Calculated properties

## A15 W3Si
PET-OMat-S (machine-learned potential) results
unit cell volume (8 atoms): 121.1 Å³
volume per atom: 15.14 Å³

## ordered Si0.5Ge0.5 [P63mc, no. 186]
PET-OMat-S (machine-learned potential) results
unit cell volume (8 atoms): 175.7 Å³
volume per atom: 21.96 Å³

## EuCu9Zn2 [P63/mmc, no. 194]
PBE+U results
unit cell volume (Z = 2): 351.6 Å³
volume per atom: 14.65 Å³

## CoPt2 [I41/amd]
r²SCAN results
unit cell volume (Z = 8): 340.3 Å³

## MnZrCl6 [R3]
r2SCAN+U results
unit cell volume (hexagonal axes): 661.7 Å³
number of atoms in the cell: 24

## Cs4Mg2SnSi [Amm2, no. 38]
HSE06 results
unit cell volume: 727.3 Å³
number of formula units Z: 2
volume per atom: 45.46 Å³

## NaBaAgVSe4 [I-4, no. 82]
r2SCAN+rVV10 results
unit cell volume (16 atoms): 430.1 Å³
volume per atom: 26.88 Å³

## Tl4SnSe2S2 [P-1]
r²SCAN results
unit cell volume: 563.6 Å³
number of formula units Z: 2

## vulcanite CuTe
HSE06+D3(BJ) results
unit cell volume: 81.57 Å³
number of atoms in the cell: 4
volume per atom: 20.39 Å³

## Al4BAs5 [R3m, no. 160]
GFN1-xTB (tight binding) results
unit cell volume (hexagonal axes, 30 atoms): 599.4 Å³
volume per atom: 19.98 Å³

## marcasite-type CrSb2
HSE06 results
unit cell volume (6 atoms): 141.2 Å³

## CsBa2Zn2F9 [R3m, no. 160]
r²SCAN results
unit cell volume (hexagonal axes, Z = 3): 636.3 Å³